First-principles data

1. Ca1 In2 (P63/mmc): r2SCAN meta-GGA (remark: metallic, and in good metals electrons carry most of the heat) carrier thermal conductivity at 300 K according to the Wiedemann–Franz law 24 W/mK, K/μ 1.33, longitudinal sound velocity 4.06 km s⁻¹, speed of sound (transverse waves) 2.49 km s⁻¹, average elastic wave velocity vm 2.74 km s⁻¹, characteristic Debye temperature Θ 272 K, minimum phonon thermal conductivity 0.56 W/mK